When tetragonal Bi2Mg4O (I4/mmm, No. 139) is calculated with HSE06 hybrid DFT, the cell volume V is 283.4 Å³ and the number of formula units Z is 2.

We ran r2SCAN meta-GGA on RhNi4Al5 (P4/mmm) and found that its unit-cell volume (10 atoms) is 120.6 Å³.

When hexagonal PbCoLu (P6_3/mmc, No. 194) is calculated with r2SCAN meta-GGA, the unit cell volume is 118.0 Å³ and the number of atoms in the cell is 6.

We ran PET-OMat-S (machine-learned potential) on KGdMo2O6 (P4/mmm) and found that its volume of the unit cell (Z = 1) is 131.4 Å³.

When trigonal Mg2BaSb2 (P-3m1, No. 164) is calculated with SCAN, the unit cell volume is 161.8 Å³, the number of atoms in the cell is 5 and the volume per atom is 32.35 Å³.

When tetragonal GaNi2Zr2Sb (P-4m2, No. 115) is calculated with r2SCAN+rVV10, the volume of the conventional unit cell (Z = 1) is 107.0 Å³ and the volume per atom is 17.84 Å³.

We ran r2SCAN meta-GGA on CsNaSn2 (P21/c) and found that its conventional cell volume is 1266 Å³ and its number of formula units Z is 8.

When cubic CdAg (Fd-3m, No. 227) is calculated with DFT (PBEsol), the unit cell volume (16 atoms) is 291.2 Å³.

When VTcB2 (Imma) is calculated with r2SCAN meta-GGA, the unit cell volume is 149.6 Å³ and the number of formula units Z is 4.

We ran r2SCAN+D3(BJ) on wurtzite MgSe (P6_3mc, No. 186) and found that its conventional cell volume (4 atoms) is 103.6 Å³ and its volume per atom is 25.91 Å³.

We ran r2SCAN meta-GGA on tetragonal NiCo2P (I-4, No. 82) and found that its unit-cell volume is 341.4 Å³, its number of formula units Z is 8 and its volume per atom is 10.67 Å³.

When trigonal PdCsO6Br (P312, No. 149) is calculated with DFT (PBEsol), the cell volume V is 146.4 Å³ and the number of atoms in the cell is 9.

We ran r2SCAN meta-GGA on rhombohedral LaKSSe (R3m, No. 160) and found that its conventional cell volume (hexagonal axes, Z = 3) is 369.2 Å³.

We ran r2SCAN meta-GGA on BaZrSb (P4/nmm) and found that its volume of the conventional unit cell (Z = 2) is 203.7 Å³.

We ran DFT-LDA on fluorite-type Al2Au and found that its unit-cell volume is 212.0 Å³, its number of atoms in the cell is 12 and its volume per atom is 17.67 Å³.

We ran rVV10 on WOF3 (Cmcm) and found that its unit-cell volume is 258.1 Å³ and its number of atoms in the cell is 20.

When orthorhombic ordered AlP0.5Sb0.5 (Fdd2, No. 43) is calculated with r2SCAN meta-GGA, the volume of the conventional unit cell (32 atoms) is 785.7 Å³ and the volume per atom is 24.55 Å³.

When tetragonal Zn5TeSe4 (I-4, No. 82) is calculated with r2SCAN meta-GGA, the unit cell volume is 476.4 Å³, the number of formula units Z is 2 and the volume per atom is 23.82 Å³.

When perovskite MgNaH3 is calculated with HSE06+D3, the volume of the unit cell is 209.2 Å³, the number of formula units Z is 4 and the volume per atom is 10.46 Å³.

When rhombohedral ordered Zn0.6Hg0.4Te (R3m, No. 160) is calculated with PBEsol+D3(BJ), the volume of the conventional unit cell (hexagonal axes) is 882.2 Å³ and the number of atoms in the cell is 30.

When orthorhombic PtIrSi2 (Pmc2_1, No. 26) is calculated with DFT (PBE), the cell volume V (Z = 2) is 119.3 Å³.

When orthorhombic PtNaCsAs2 (Cmcm, No. 63) is calculated with DFT (PBEsol), the unit cell volume is 531.1 Å³ and the number of formula units Z is 4.

We ran PET-OMat-S (machine-learned potential) on hexagonal TiCsCl3 (P6_3/mmc, No. 194) and found that its cell volume is 288.9 Å³, its number of formula units Z is 2 and its volume per atom is 28.89 Å³.

We ran DFT-LDA on monoclinic IClF6 (Cm, No. 8) and found that its unit cell volume is 229.7 Å³ and its number of formula units Z is 2.

When tetragonal Au2Nb (I4/mmm, No. 139) is calculated with HSE06 hybrid DFT, the unit cell volume is 104.2 Å³ and the number of atoms in the cell is 6.

When orthorhombic CoO2 (Pnnm, No. 58) is calculated with r2SCAN+U+rVV10, the cell volume V (Z = 2) is 49.68 Å³.

When hexagonal ordered Si0.5Ge0.5O2 (P6_3, No. 173) is calculated with MACE-MPA-0+D3(BJ) (machine-learned potential), the unit cell volume is 200.5 Å³ and the number of atoms in the cell is 12.

We ran r2SCAN meta-GGA on rhombohedral Sn4Pt2Cr (R-3m, No. 166) and found that its volume of the conventional unit cell (hexagonal axes, Z = 3) is 454.6 Å³ and its volume per atom is 21.65 Å³.

We ran r2SCAN meta-GGA on tetragonal La5CS4 (I4/m, No. 87) and found that its unit-cell volume (Z = 2) is 496.4 Å³ and its volume per atom is 24.82 Å³.

When triclinic C7H7BrO4 (P-1, No. 2) is calculated with SevenNet-0+D3(BJ) (machine-learned potential), the cell volume is 418.7 Å³ and the number of atoms in the cell is 38.

When HfFe4As2 (P42/mnm) is calculated with r2SCAN meta-GGA, the volume of the unit cell (Z = 2) is 194.6 Å³.

When Cd3HgTe4 (Pm-3m) is calculated with HSE06 hybrid DFT, the unit cell volume (8 atoms) is 224.4 Å³.